First-principles data

crystal & symmetry & method & result \\
\hline
Hf$_6$In$_3$Nb$_2$W & Cmmm & optPBE-vdW & unit cell volume 501.5 Å³; number of formula units Z 2 \\
AlAs$_2$In$_2$Sb & Imm2 & PBE+D3 & cell volume V 348.0 Å³; number of formula units Z 2; volume per atom 29.00 Å³ \\
Mo2(PO4)3 & P-1 & r2SCAN+U & unit cell volume (Z = 2) 470.9 Å³ \\
L21 InMnPd$_2$ & - & PET-OMat-S (machine-learned potential) & volume of the unit cell 264.0 Å³; number of atoms in the cell 16; volume per atom 16.50 Å³ \\
spinel O$_4$Sc$_2$Zn & - & PET-OMAD-S (machine-learned potential) & volume of the unit cell 658.1 Å³; number of atoms in the cell 56; volume per atom 11.75 Å³ \\
TaTiW$_2$ & Cmm2 & EAM (force field) & volume of the unit cell (Z = 2) 134.1 Å³ \\
As$_3$BiCd$_2$Sn$_2$ & C2 & PBEsol & cell volume (Z = 2) 479.9 Å³ \\
ZrSnSSe3 & P3m1 & rVV10 & unit cell volume 155.5 Å³; number of formula units Z 1; volume per atom 25.92 Å³ \\
As$_2$GaIn$_2$P & Cm & MACE-MPA-0 (machine-learned potential) & unit-cell volume 639.2 Å³; number of formula units Z 4 \\
potassium peroxodicarbonate & R-3c & TM & cell volume V (hexagonal axes) 510.9 Å³; number of formula units Z 6; volume per atom 17.03 Å³ \\
Lu$_2$OS$_2$ & P2$_1$/c & SevenNet-0 (machine-learned potential) & cell volume V (20 atoms) 364.0 Å³ \\
PSnW$_2$ & P4mm & LDA & volume of the conventional unit cell 64.23 Å³; number of formula units Z 1 \\
InGa3SeS3 & P3m1 & optB88-vdW & cell volume 196.9 Å³; number of formula units Z 1 \\
RbKAgBi & Amm2 & r2SCAN+rVV10 & cell volume (Z = 4) 587.2 Å³; volume per atom 36.70 Å³ \\
FeOsP$_2$ & Pmc2$_1$ & PBEsol & volume of the conventional unit cell 97.65 Å³; number of atoms in the cell 8 \\
Ga$_2$Pt$_4$ScY & P-6m2 & r2SCAN & unit cell volume (8 atoms) 143.0 Å³ \\
Ga$_2$Se$_5$ & C2/m & r2SCAN+rVV10 & cell volume V (14 atoms) 348.2 Å³; volume per atom 24.87 Å³ \\
Zn2Fe2O5 & P63/mmc & r2SCAN+U & unit cell volume (Z = 2) 206.5 Å³ \\
BrNNb & P3m1 & PBE+D3(BJ) & unit-cell volume (Z = 1) 52.22 Å³ \\
Cu$_2$Ni & P-3m1 & LDA & unit-cell volume 31.75 Å³; number of atoms in the cell 3 \\
C$_2$Li$_2$Pt & P-3m1 & HSE06 & volume of the conventional unit cell (5 atoms) 67.05 Å³; volume per atom 13.41 Å³ \\
Bi$_3$LaSr$_3$ & P2$_1$3 & r2SCAN+rVV10 & cell volume V 1014 Å³; number of atoms in the cell 28 \\
CuHfInPt & F-43m & LDA & unit cell volume (Z = 4) 258.9 Å³ \\
hexagonal lanthanum(III) oxide & P-3m1 & PBE+D3(BJ) & unit cell volume (5 atoms) 82.38 Å³; volume per atom 16.48 Å³ \\
Zr2PtPd & Amm2 & HISS & unit cell volume 151.1 Å³; number of formula units Z 2 \\
Ti2Rh2ZnCu & C2/m & PBEsol & volume of the unit cell (12 atoms) 171.5 Å³ \\
Al$_2$Cu$_3$ & C2/m & RPBE & unit cell volume 133.1 Å³; number of formula units Z 2 \\
Pt2AuZn7 & P3m1 & SevenNet-0 (machine-learned potential) & unit cell volume (Z = 1) 170.3 Å³ \\
B$_2$RuTm & Pnma & r2SCAN & conventional cell volume 192.3 Å³; number of formula units Z 4 \\
Br$_7$SeV$_3$ & Cm & r2SCAN+U+rVV10 & volume of the unit cell (Z = 2) 572.0 Å³ \\
Co$_{16}$Ge$_7$Zr$_6$ & Fm-3m & r2SCAN & unit cell volume 1550 Å³; number of atoms in the cell 116; volume per atom 13.36 Å³ \\
K$_2$O$_{13}$Ta$_4$V$_2$ & C2/m & PBE+U & unit cell volume (42 atoms) 607.7 Å³ \\